First-principles data

When hexagonal Ca1 Ge4 Ni6 (P-6m2, #187) is calculated with r2SCAN, the ħω_p (intraband, unscreened) is 3.18 eV, the smallest eigenvalue of the unscreened plasma frequency tensor is 2.86 eV, the ħω of the lowest plasmon is 17.76 eV, the plasmonic FOM (−Re ε/Im ε) at 633 nm is 0.10, the total solar absorptance of an opaque surface is 43 % and the T_lum (film thickness 10 nm) is 27 %.